Computed values

## ordered Sn0.125Si0.875 [R3m, rhombohedral], on the lattice of GeSi7
HSE06 results
remark: doubtful
computed minimum direct band gap: 1.064 eV

## LaCoCuGe2 [I-4m2, tetragonal]
r2SCAN + spin-orbit coupling results
orbital contribution to the Co magnetic moment with spins oriented along the c axis: 0.076 Bohr magnetons
orbital contribution to the Cu magnetic moment with spins oriented along the c axis: 0.005 Bohr magnetons
orbital moment μL of Co for spins parallel to the a axis: 0.078 Bohr magnetons
orbital moment μL of Cu for spins parallel to the a axis: 0.001 Bohr magnetons

## CdIn4P4Se [R3m], Se vacancy
DD-RSH-CAM results
(0/+2) thermodynamic transition level above the valence band edge: 0.52 eV
(0/+2) thermodynamic transition level below the conduction band edge: 0.82 eV

## NaHf2N3 [P-3m1, trigonal], +1% biaxial strain in the (0001) plane
vdW-DF3-opt2 results
wavenumber of the lowest-lying optical phonon at the Brillouin zone centre (negative if imaginary): 66.97 1/cm

## Hg(OH)F [P212121]
an independent-particle absorption spectrum (r2SCAN, shifted to HSE06's gap) results
Abbe coefficient: 25.4
long-wavelength birefringence in the independent-particle approximation: 0.122
spread in the absorption edge across light polarizations: 0.01 eV
n(0) (IPA): 1.82
electronic contribution to the relative permittivity at the independent-particle level: 3.30
computed absorption onset relative to the band gap: 0.65 eV

## PbInBrF2 [P21/m, monoclinic]
r2SCAN+rVV10 shifted to the HSE06 gap results
refractive index at 589 nm in a direction 18° from the a axis: 2.19
refractive index along the b axis at 589 nm: 2.21
refractive index at 589 nm at 34° to the c axis: 2.25

## Ca8Pd2Sb [C2/m, monoclinic]
r2SCAN results
N(EF) with SOC: 0.55 per eV per atom

## PbCdO3 [Pnma], electrons
r2SCAN + spin-orbit coupling results
remark: The undoped crystal's own electrons and holes change the coefficient by 10 μV/K or more up to 10¹⁸ per cm³ at 300 K, up to 10¹⁹ at 600 K and up to 10¹⁹ at 900 K, and the second set's often at heavier doping and lower temperature too. Those values hang on the gap, and on giving electrons and holes the same relaxation time. r2SCAN usually makes a gap too narrow
thermopower S with 1e+18 carriers/cm³ at 600 K: -128 μV/K
thermopower S with 1e+19 carriers/cm³ at 600 K: -116 μV/K
thermopower S with 1e+20 carriers/cm³ at 600 K: -47 μV/K

## TiRhZn2 [P21/m, monoclinic]
r2SCAN results
reflectance at a wavelength of 450 nm: 48 %
reflectance at a wavelength of 550 nm: 48 %
reflectance at a wavelength of 633 nm: 52 %
reflectance at a wavelength of 650 nm: 54 %

## Ti9SnSi2C6 [P-3m1]
r2SCAN results
heat of formation: -0.90 eV atom⁻¹

## RbLiWO4 [I-4, tetragonal]
vdW-DF3-opt2 results
cell volume per atom: 18.3 Å³/atom

## LaSc3S6 [P21/m, monoclinic]
r2SCAN results
RMS atomic displacement (S, a axis, 298 K): 0.085 Å
square root of the b-axis mean-square displacement of S at 298 K: 0.083 Å
root-mean-square displacement of sulfur along the c axis at 298 K: 0.084 Å

## LaY5Sb6 [C2/m, monoclinic]
r2SCAN+rVV10 results
elastic stiffness C11: 113 GPa
elastic stiffness C12: 32.4 GPa
elastic stiffness C13: 46.1 GPa
elastic stiffness C22: 113 GPa
elastic stiffness C23: 46.3 GPa
elastic stiffness C33: 99.2 GPa

## ZrTi2Te6 [P-31m]
r2SCAN+rVV10 results
computed band gap in the presence of spin-orbit coupling: 0.00 eV

## (001) Ir2NiO6 surface [P42/mnm, tetragonal], 13.9 Å film
HSE12s results
maximum site-projected spin moment: 1.767 Bohr magnetons

## Cu2Al [Cmcm]
r2SCAN results
cell volume per atom: 12.3 Å³/atom

## cubic YP(100)/NaCl-type LiI(100) interface
r2SCAN+rVV10 results
minimum interfacial distance: 2.62 Å
dipole potential step across the interface: 0.0671 eV

## (110) TiVAl2 surface [P4/mmm, tetragonal], 9.6 Å film
PBEsol results
E_surf: 1.90 J/m²

## Y2GeCl2 [P-3m1, trigonal]
r2SCAN+rVV10 results
distance between the nearest yttrium and chlorine atoms: 2.81 Å
distance between the nearest yttrium and germanium atoms: 2.85 Å

## Ca4RhAg2 [R-3m, rhombohedral]
r2SCAN results
density of states at the Fermi level: 0.46 per eV per atom

## (110) CuGaGe surface [F-43m, cubic], 8.2 Å film
r2SCAN+SOC results
DOS within ~0.2 eV of EF: 0.267 states/eV per atom

## SrPdRuO6 [P312, trigonal]
r2SCAN results
remark: has imaginary modes
frequency of the most unstable phonon mode: -99 1/cm

## La2ZnPtO6 [R-3, rhombohedral]
r2SCAN results
mn* parallel to the (001) plane: 1.3 m0
electron effective mass me* along the c direction: 1.1 m0

## SrZnTeO5 [C2/c], holes
r2SCAN + spin-orbit coupling results
thermopower S with 1e+18 carriers/cm³ at 600 K: 807 μV/K
thermopower S with 1e+19 carriers/cm³ at 600 K: 609 μV/K
thermopower S with 1e+20 carriers/cm³ at 600 K: 410 μV/K
thermopower S with 1e+21 carriers/cm³ at 600 K: 214 μV/K